1. AcAgOSe [P4/nmm]: AFQMC on the volume (with the RPA's size correction) volume from auxiliary-field quantum Monte Carlo 21.04 Å³/atom, AFQMC volume correction -1.6 %, B0 (AFQMC) 66 GPa